We ran r2SCAN+rVV10 on La₆Ge₂PTe₃ [C2/m] and found that its distance to the convex hull is 1 meV per atom, its atomization energy per atom is 5.36 eV/atom, its D(E_F) is 0.24 per eV per atom, its Sommerfeld constant without mass enhancement is 6.7 mJ/(mol K²), its density ρ is 6.05 g cm⁻³ and its SOC-corrected formation energy is -1.641 eV/atom. We ran PBEsol+DMFT on PdCo2Pt5Ni2 [P2/m] and found that its Sommerfeld constant is 114.0 mJ/(mol K²). When PdSnAs₂ [C2/m] is calculated with r2SCAN, the distance to the convex hull is 62 meV per atom, the atomization energy per atom is 3.50 eV/atom, the D(E_F) is 0.29 per eV per atom, the Sommerfeld constant without mass enhancement is 2.76 mJ/(mol K²), the density ρ is 7.49 g cm⁻³ and the SOC-corrected formation energy is -0.217 eV/atom. We ran r2SCAN on Rh₈Zn [I4/mmm] and found that its distance to the convex hull is 58 meV per atom, its atomization energy per atom is 5.04 eV/atom, its D(E_F) is 1.25 per eV per atom, its Sommerfeld constant without mass enhancement is 26.46 mJ/(mol K²) and its density ρ is 11.9 g cm⁻³. When La₂Pt₃ [Immm] is calculated with r2SCAN, the distance to the convex hull is 37 meV per atom, the atomization energy per atom is 6.16 eV/atom, the D(E_F) is 0.53 per eV per atom, the Sommerfeld constant without mass enhancement is 6.30 mJ/(mol K²), the density ρ is 12.45 g cm⁻³ and the SOC-corrected formation energy is -1.125 eV/atom. When CaIr₂RhAl₄(10-10) surface [R-3m] (slab thickness = 4.9 Å) is calculated with PBEsol+DMFT, the Sommerfeld constant is 9.128 mJ/(mol K²). We ran r2SCAN on Ti₅NbCo₆ [Immm] and found that its distance to the convex hull is 11 meV per atom, its atomization energy per atom is 5.20 eV/atom, its D(E_F) is 0.68 per eV per atom, its Sommerfeld constant without mass enhancement is 19.2 mJ/(mol K²) and its density ρ is 7.00 g cm⁻³. When LaMg₃Ni [P2₁/m] is calculated with r2SCAN+DMFT at 600 K with a fixed double counting, the magnetic-ion share of the DMFT DOS at the gap edge where that share is smaller (0 if gapless or if a wide band sets the gap) is 0.00 % and the electronic heat capacity coefficient by DMFT is 6.10 mJ/(mol K²). When SrZr₂Se₄ [Cmcm] is calculated with r2SCAN+rVV10, the distance to the convex hull is 80 meV per atom, the atomization energy per atom is 5.28 eV/atom, the D(E_F) is 0.36 per eV per atom, the Sommerfeld constant without mass enhancement is 5.95 mJ/(mol K²) and the density ρ is 5.68 g cm⁻³. We ran r2SCAN on Cs₄NaU₃O₁₂ [Im-3m] and found that its distance to the convex hull is 41 meV per atom, its atomization energy per atom is 5.49 eV/atom, its D(E_F) is 0.48 per eV per atom, its Sommerfeld constant without mass enhancement is 22.6 mJ/(mol K²), its density ρ is 6.86 g cm⁻³ and its SOC-corrected formation energy is -2.821 eV/atom. When TiNb5Mo6 [Immm] is calculated with r2SCAN, the distance to the convex hull is 17 meV per atom, the atomization energy per atom is 6.00 eV/atom, the D(E_F) is 0.75 per eV per atom, the Sommerfeld constant without mass enhancement is 21.2 mJ/(mol K²) and the density ρ is 9.12 g cm⁻³. We ran r2SCAN on Sr₂In₃ [Fdd2] and found that its distance to the convex hull is 46 meV per atom, its atomization energy per atom is 2.71 eV/atom, its D(E_F) is 0.44 per eV per atom, its Sommerfeld constant without mass enhancement is 5.15 mJ/(mol K²) and its density ρ is 5.39 g cm⁻³. When NaFe₃Cl₁₂ [R3c] is calculated with r2SCAN+U+rVV10, the distance to the convex hull is 164 meV per atom, the D(E_F) is 0.48 per eV per atom, the Sommerfeld constant without mass enhancement is 18.2 mJ/(mol K²) and the density ρ is 2.22 g cm⁻³. We ran PBEsol on ScIn₂AlN₄ [P2/m] and found that its lowest Γ-point phonon frequency excluding acoustic modes (imaginary reported as negative) is 124.3 1/cm, its direction-averaged optical dielectric constant is 8.656, its coefficient of linear expansion at room temperature averaged over the three principal axes is 10.42 ppm/°C, its Grüneisen γ(300 K) is 2.147, its constant-pressure heat capacity (Cp) at room temperature is 162.72 J/(mol K) and its third-law entropy at 298.15 K is 156.32 J/(mol K). We ran r2SCAN on Ni₄InSi [Pmc2₁] and found that its distance to the convex hull is 108 meV per atom, its atomization energy per atom is 4.54 eV/atom, its D(E_F) is 0.32 per eV per atom, its Sommerfeld constant without mass enhancement is 4.56 mJ/(mol K²) and its density ρ is 8.57 g cm⁻³. When MnCo [Pmm2] is calculated with r2SCAN, the distance to the convex hull is 294 meV per atom, the atomization energy per atom is 3.87 eV/atom, the D(E_F) is 0.61 per eV per atom, the Sommerfeld constant without mass enhancement is 2.86 mJ/(mol K²) and the density ρ is 7.62 g cm⁻³.